Computed values

Formula & Symmetry & Theory & Remark & Mixing enthalpy with respect to Fm-3m NaH and Fm-3m KH [meV per atom] \\
\hline
cubic ordered K$_{0.75}$Na$_{0.25}$H & Pm-3m, No. 221 & LDA & doubtful: it includes the strain energy of another functional's geometry & 34.72 \\